In4GaAlSb6 (space group P3m1, no. 156) by PBE → cell volume 412.4 Å³, number of atoms in the cell 12
scheelite-type silver pertechnetate by HSE06 → conventional cell volume 350.6 Å³, number of atoms in the cell 24